| Compound | Space group | Method | Remark | Result |
|---|---|---|---|---|
| ferroelectric Sn2P2S6 | - | DFT-HSE06 | it relaxed far from the starting structure | cell volume (Z = 2) 505.8 Å³; volume per atom 25.29 Å³ |
| InPd5 | #123 | PET-OMAD-S (machine-learned potential) | - | cell volume 92.48 Å³; number of formula units Z 1 |
| HgSO4 | F-43m | DFT-PBE | - | cell volume (Z = 4) 618.6 Å³ |
| Co6NbTi | #123 | DFT-PBE | - | cell volume (8 atoms) 94.85 Å³ |
| Li2S | #129 | DFT-r2SCAN | - | cell volume (Z = 2) 87.90 Å³ |
| CsCl-type InTe | - | MACE-MPA-0 (machine-learned potential) | - | cell volume (2 atoms) 57.10 Å³ |
| W2SnSe6 | #2 | r2SCAN+rVV10 | - | cell volume 924.5 Å³; number of atoms in the cell 36 |
| GaNaK2I4 | #10 | vdW-DF3-opt1 | - | cell volume 301.7 Å³; number of formula units Z 1 |